Computed values

Crystal	Symmetry	Functional	Result
Sr₂HfNbO₆	P4/mmm, #123	rVV10	cell volume V (Z = 1) 139.7 Å³
Cd₁₆FeSi₁₅N₃₂	P1, #1	r2SCAN	cell volume V (Z = 1) 764.2 Å³
LiZnCdGaSe4	I-4	HSE06	cell volume V (16 atoms) 394.7 Å³; volume per atom 24.67 Å³
Nb₂W₃C₂N₃	P-6m2, #187	PBEsol	cell volume V 104.5 Å³; number of atoms in the cell 10
Ga₄NP₃	P3m1, #156	vdW-DF3-opt1	cell volume V 144.0 Å³; number of formula units Z 1
ThIr₂B₂	Fddd, #70	PBEsol	cell volume V (Z = 8) 593.2 Å³; volume per atom 14.83 Å³
BaCdTiSe4	P4/nbm	LDA	cell volume V 408.3 Å³; number of formula units Z 2
cubic RbPbI₃	Pm-3m, #221	PBEsol	cell volume V 244.4 Å³; number of atoms in the cell 5
SrAgVTe₃	P2₁/m, #11	r2SCAN	cell volume V 336.9 Å³; number of atoms in the cell 12; volume per atom 28.07 Å³
CaCdI₄	Cm, #8	r2SCAN+rVV10	cell volume V (36 atoms) 1704 Å³
Ca₃Pd₂In₃Ge	P-62m, #189	r2SCAN	cell volume V (9 atoms) 207.8 Å³
C₁₄H₁₆O₃	P2₁/m, #11	r2SCAN+rVV10	cell volume V 565.0 Å³; number of atoms in the cell 66